Calculated properties

HgFePuO6 in #163 | r2SCAN+U | avg. Bader charge (Hg): 1.26 e | avg. Bader charge (Fe): 1.92 e | avg. Bader charge (Pu): 2.74 e | avg. Bader charge (O): -0.99 e